Calculated properties

According to PET-OMat-S (machine-learned potential), Sn substituting for Pt (11-fold site) in Pt2Si in P31m (1 in 18) (remark: doubtful: the cell's symmetry or starting geometry may have kept it from a lower structure) has a substitution energy of 1.35 eV.

According to BLYP, Mo_Ta in TaNb2Al in P4/mmm (1 in every 8 substituted) (remark: doubtful: it includes the strain energy of another functional's geometry) has a substitution energy of 0.04 eV.